Computed values

r2SCAN run on Ca2Mg3La in P4/mmm finished: average volume per atom = 31.5 A^3/atom
r2SCAN run on Zr2AgGe2 in P4/mbm finished: average volume per atom = 18.6 A^3/atom